1. Gd2O2Te in I4/mmm: DFT (PBEsol) unit cell volume (Z = 2) 191.4 Å³
2. CsKNaP in P-3m1: MACE-MPA-0 (machine-learned potential) unit cell volume (Z = 2) 287.5 Å³